{"compound": "TiBrCl2", "space_group": "#1", "method": "rVV10", "volume [Å³/atom]": 24.7}
{"compound": "Bi3ScO6", "space_group": "#148", "system": "point defect N_O, 18f site at (0.02, 0.17, 0.88), most favorable growth conditions for the defect", "method": "r2SCAN with HSE06 band edges", "remark": "further charges may be stable", "formation energy with Fermi level at valence band top (charge +1) [eV]": 2.40, "formation energy with Fermi level at valence band top (charge 0) [eV]": 3.42, "formation energy with Fermi level at valence band top (charge -1) [eV]": 4.43}
{"compound": "Y2SiO5", "space_group": "#14", "system": "point defect N_O, lattice site 4e (0.29, 0.07, 0.34), growth environment where the defect forms most readily", "method": "r2SCAN with HSE06 band edges", "formation energy with Fermi level at valence band top (charge +3) [eV]": -1.85, "formation energy with Fermi level at valence band top (charge 0) [eV]": 2.42, "formation energy with Fermi level at valence band top (charge -1) [eV]": 4.63}
{"compound": "MgB2(0001)/Na2O(111)", "method": "r2SCAN+rVV10 with HSE06 band edges", "remark": "this method failed a lab check: a barrier's change between two metals on one substrate", "electron barrier [eV]": 2.76, "hole barrier [eV]": 0.833}